[r²SCAN+SOC] rhombohedral As2 In5 N2 P1 [#160], +1.6% isotropic strain within the (0001) plane: density of states within about 0.2 eV of the Fermi energy = 0.074 states/eV per atom
[HSE] orthorhombic V-Cr compound VCr₅ [#65], (100) face, slab thickness = 12.0 Å: density of states within about 0.2 eV of the Fermi energy = 0.537 states/eV per atom
[r²SCAN] monoclinic Hf-Ti-Au compound HfTiAu₂ [#12], uniaxially strained by +3.6% along [100]: density of states within about 0.2 eV of the Fermi energy = 0.475 states/eV per atom, spin polarization ratio near the Fermi energy = 18.93 %, largest atomic spin magnetic moment = 1.238 μ_B, strain-induced change in total energy = 12.60 meV atom⁻¹, longitudinal stress in uniaxial tension (+) or compression (−) = 6.226 GPa
[r²SCAN+SOC] hexagonal iridium (Ir) [#194], (0001) face, slab thickness = 11.1 Å: density of states within about 0.2 eV of the Fermi energy = 1.187 states/eV per atom
[MS2] cubic Sc-Ir-Al compound ScIr₂Al [#225]: density of states within about 0.2 eV of the Fermi energy = 0.069 states/eV per atom
[r²SCAN+D3(BJ)] tetragonal molybdenum monoboride: density of states within about 0.2 eV of the Fermi energy = 0.307 states/eV per atom
[r²SCAN] trigonal Pt-Cu-Al compound PtCu₃Al₆ [#156], ε_biax = +2.4% in the (0001) plane, all other strains zero: density of states within about 0.2 eV of the Fermi energy = 0.269 states/eV per atom, strain-induced change in total energy = 15.18 meV atom⁻¹, average in-plane normal stress (+ tensile, − compressive) = 6.404 GPa
[r²SCAN+rVV10] tetragonal La₂BiAs (lanthanum bismuth arsenide) [#123]: density of states within about 0.2 eV of the Fermi energy = 0.064 states/eV per atom
[SCAN] tetragonal Y₂BiO₂ (yttrium bismuth oxide) [#139], ε = +3.6% along [100], all other strain components zero: density of states within about 0.2 eV of the Fermi energy = 0.121 states/eV per atom
[LAK] trigonal Zr₂WN₃ (zirconium tungsten nitride) [#164]: density of states within about 0.2 eV of the Fermi energy = 0.448 states/eV per atom
[r²SCAN] trigonal Sr-Pt-In compound Sr₂PtIn₆ [#164] (remark: doubtful): density of states within about 0.2 eV of the Fermi energy = 0.554 states/eV per atom
[r²SCAN] trigonal Ni-Al compound NiAl₅ [#164], (101̄0) face, slab thickness = 7.3 Å: density of states within about 0.2 eV of the Fermi energy = 0.451 states/eV per atom